Calculated properties

| formula | space group | system | functional | remark | result |
|---|---|---|---|---|---|
| sapphire (Al$_2$O$_3$) | - | complex of substitutional nitrogen on the oxygen site and substitutional carbon on the aluminum site | DFT-r2SCAN | - | metastable trap level E$_t$ − E$_v$ (+3/+2) 0.45 eV; metastable trap level E$_t$ − E$_v$ (+2/+1) 0.49 eV; metastable trap level E$_t$ − E$_v$ (+1/0) 0.57 eV; metastable acceptor ionization energy (0/-1) 4.89 eV; metastable trap level E$_t$ − E$_v$ (-1/-2) 4.10 eV |
| ordered Hf$_{0.5}$Zr$_{0.5}$O$_2$ | #7 | complex of a hafnium-site vacancy and substitutional silicon on the hafnium site, ordered alloy | DFT-HSE06 | - | metastable trap level E$_t$ − E$_v$ (-2/-3) 2.13 eV; metastable trap depth E$_c$ − E$_t$ (-2/-3) 3.45 eV |
| HfO2 | Pca21 | La on Hf's site next to La on Hf's site | DFT-r2SCAN | - | metastable acceptor ionization energy (0/-1) 0.15 eV; metastable trap level E$_t$ − E$_v$ (-1/-2) 0.25 eV |
| monoclinic ZrO$_2$ | #14 | complex of substitutional strontium on the zirconium site and substitutional calcium on the zirconium site | DFT-r2SCAN | the host may rearrange around Ca_Zr–Sr_Zr(-2) | metastable trap level E$_t$ − E$_v$ (-1/-2) 0.42 eV; metastable trap level E$_t$ − E$_v$ (-2/-3) 1.52 eV |